DFT results

[DFT (r2SCAN)] CdBa2S2F2 (P-4m2): effective mass of conduction electrons within the a–b plane = 0.35 m_0, me* along c = 0.65 m_0
[DFT (PBEsol)] BeCN2 (I-4m2): average electron effective mass = 0.75 m_0
[r2SCAN+rVV10] Cu3Te4 (C2/m): interband part of Im ε(ω) at a photon energy of 3 eV = 4.7, interband part of Im ε(ω) at a photon energy of 5 eV = 11
[r2SCAN with HSE06's shift] In0.91Zn0.09Ox glass (remark: a learned potential made the glass): refractive index at a wavelength of 633 nm = 2.153
[DFT (r2SCAN)] Ir5La (P6/mmm), (0001) facet, terminated by half a layer of LaIr2 over 3 Ir: mean tensile surface stress (τ11 + τ22)/2 = 3.3 N/m
[hybrid DFT (HSE06)] ZrFeRbSe3 (P21/m): calculated minimum vertical gap between the valence and conduction bands = 0.92 eV
[DFT (r2SCAN)] Mg4Pt5In (P4/mmm): bare intraband plasma frequency ħω_p = 6.44 eV, lowest principal unscreened plasma frequency = 6.11 eV, lowest plasmon energy = 15.80 eV, plasmonic quality factor −ε1/ε2 at 633 nm = 0.51, solar absorptance of an opaque sample = 32 %, light transmittance τv of a 10 nm layer = 29 %
[DFT (LDA)] D022 NbAl3 (I4/mmm) (remark: doubtful: it includes the strain energy of another functional's geometry): formation enthalpy = -0.4 eV atom⁻¹
[DFT (r2SCAN)] Y5CSe4 (I4/m): resistivity–mean free path product along the worst axis = 18.0 ×10⁻¹⁶ Ω m²
[DFT (r2SCAN)] CuThPO (P4/nmm): modulus of the copper nuclear quadrupole coupling e²Qq/h = 1.25 MHz, highest nuclear quadrupole resonance frequency of copper = 0.625 MHz, principal component of the electric field gradient at the phosphorus site = 0.36 ×10²¹ V/m², EFG asymmetry parameter η at the P site = 0.00, principal component of the electric field gradient at the oxygen site = 0.94 ×10²¹ V/m², EFG asymmetry parameter η at the O site = 0.00
[DFT (r2SCAN)] AgFe2Ti3 (P4/mmm): Néel temperature = 783 K, MFA critical temperature Tc = 1020 K, ΘCW = 970 K
[DFT (r2SCAN)] Bi3Al3Y10 (P-62m): total spin moment M_spin with spin–orbit coupling (SOC) = 1.02 μB per formula unit